formula & space group & case & theory & remark & result \\
\hline
cubic Zn$_2$Pt$_6$B & No. 225 & - & r2SCAN & - & Fermi-level DOS including spin-orbit effects 0.44 per eV per atom; cohesive energy including spin-orbit coupling 4.82 eV atom⁻¹ \\
Sc8Ni2In & C2/m & - & r2SCAN & - & mean Bader basin volume V$_{Bader}$ of Sc 17.5 Å³; mean Bader basin volume V$_{Bader}$ of Ni 29.3 Å³; mean Bader basin volume V$_{Bader}$ of In 39.0 Å³ \\
rhombohedral Mn$_4$NbTi & No. 160 & - & r2SCAN & - & ω$_p$ 3.25 eV; rms electron group velocity at E$_F$ 2.59 ×10⁵ m/s; resistivity–mean free path product (ρλ) 13.1 ×10⁻¹⁶ Ω m²; smallest intraband plasma frequency 2.88 eV; largest principal plasma frequency 3.88 eV; ρλ product along the best axis 9.47 ×10⁻¹⁶ Ω m² \\
rhombohedral Sn$_4$Cu$_2$Au & No. 166 & - & PET-OMat-S (machine-learned potential) & without LO-TO splitting & highest-frequency Γ mode without LO–TO splitting 169 1/cm \\
monoclinic Sb$_2$OTe$_2$ & No. 12 & Te monovacancy, 4i site at (0.35, 0, 0.41), under the growth conditions most favorable for the defect & r²SCAN+rVV10 with HSE06 band edges & further charges may be stable & E$_{form}$ (E$_F$ at midgap) 0.63 eV \\
monoclinic Ra$_2$NpO$_{10}$P$_2$ & No. 12 & - & r2SCAN & - & electron mass parallel to the b-axis 2.8 m_0 \\
monoclinic NbLi$_3$O$_4$ & No. 13 & O monovacancy, 4g (0.26, 0.14, 0.02) & r²SCAN with HSE06 band edges & - & E$_{ZPL}$ (hole capture, initial charge +1) 3.82 eV; reorganization energy for hole capture by the q = +1 defect 1.39 eV; ⟨ħω⟩ (h⁺ capture, initial q = +1) 65 meV; lower-bound estimate of the Huang–Rhys parameter S for hole trapping in charge state +1 21.3; classical barrier for nonradiative hole capture in charge state +1 1.06 eV; luminescence band maximum for radiative capture of a hole by the defect with charge +1 2.43 eV \\
tetragonal InGaP$_2$(112) [zincblende (110)] on top of chalcopyrite MgGeAs$_2$(110) & - & - & r²SCAN+rVV10 & not checked against measurements & valence-band edge of InGaP$_2$ above that of MgGeAs$_2$ 0.00 eV; conduction-band edge of InGaP$_2$ above that of MgGeAs$_2$ 0.16 eV \\